Computed values

Li2Eu5O8 (C2/m); r²SCAN; C46: -19.5 GPa
Sc4FeBi (C2/c); r²SCAN; C44: 33.8 GPa; C55: 28.3 GPa; C66: 3.4 GPa; C15: 17.7 GPa; C25: -1.8 GPa; C35: -9.2 GPa